DFT results

Sr2AuSn in P4/mmm
functional: r2SCAN
remark: metallic, and in good metals electrons carry most of the heat
ratio of bulk modulus to shear modulus: 1.72
longitudinal acoustic velocity: 3.23 km/s
v_t: 1.85 km/s
average sound velocity: 2.05 km/s
Debye temperature T_D: 196 K
lower limit of lattice thermal conductivity: 0.40 W m-1 K-1

silver zinc gallium sulfide (Ag2ZnGa2S5) in Cm, -1.5% (001) biaxial strain, out-of-plane dimension fixed
functional: HSE06
computed minimum direct band gap: 1.810 eV

Sr2InSbO6 in P21/c
functional: r2SCAN
heat of formation: -2.42 eV atom⁻¹

platinum indium silicide (PtInSi) in F-43m
functional: PET-MAD-S 1.6 (machine-learned potential)
lowest ω_opt(Γ) (< 0 if imaginary): 165.2 1/cm